Simulation summary

## β-berlinite (aluminum orthophosphate), mobile holes (h⁺)
r2SCAN + spin-orbit coupling results
remark: The holes are so heavy that they may hop rather than move in bands, which the calculation assumes
Seebeck coefficient at 300 K (doping 1e+18 per cm³): 799 μV/K
Seebeck coefficient at 300 K (doping 1e+19 per cm³): 601 μV/K
Seebeck coefficient at 300 K (doping 1e+20 per cm³): 403 μV/K
Seebeck coefficient at 300 K (doping 1e+21 per cm³): 208 μV/K

## Cd2SnGeP4 (I-4), electrons
r2SCAN + spin-orbit coupling results
Seebeck coefficient at 300 K (doping 1e+18 per cm³): -194 μV/K
Seebeck coefficient at 300 K (doping 1e+19 per cm³): -63 μV/K
Seebeck coefficient at 300 K (doping 1e+20 per cm³): -41 μV/K

## tantalum palladium selenide (Ta$_{2}$PdSe$_{6}$) (C2/m), free carriers (electrons)
r2SCAN + spin-orbit coupling results
remark: The undoped crystal's own electrons and holes change the coefficient by 10 μV/K or more up to 10²¹ per cm³ at 300 K, up to 10²¹ at 600 K and up to 10²¹ at 900 K, and the second set's often at heavier doping and lower temperature too. Those values hang on the overlap, and on giving electrons and holes the same relaxation time. r2SCAN can close a real gap
Seebeck coefficient at 300 K (doping 1e+18 per cm³): -15 μV/K
Seebeck coefficient at 300 K (doping 1e+19 per cm³): -15 μV/K
Seebeck coefficient at 300 K (doping 1e+20 per cm³): -15 μV/K
Seebeck coefficient at 300 K (doping 1e+21 per cm³): -7 μV/K

## thorium tritelluride (ThTe$_{3}$) (P2$_{1}$/m), mobile holes (h⁺)
r2SCAN + spin-orbit coupling results
remark: The undoped crystal's own electrons and holes change the coefficient by 10 μV/K or more up to 10¹⁹ per cm³ at 600 K and up to 10²⁰ at 900 K, and the second set's often at heavier doping and lower temperature too. Those values, of which some even have their sign reversed, hang on the gap, and on giving electrons and holes the same relaxation time. r2SCAN usually makes a gap too narrow
Seebeck coefficient at 300 K (doping 1e+18 per cm³): 517 μV/K
Seebeck coefficient at 300 K (doping 1e+19 per cm³): 322 μV/K
Seebeck coefficient at 300 K (doping 1e+20 per cm³): 148 μV/K
Seebeck coefficient at 300 K (doping 1e+21 per cm³): 59 μV/K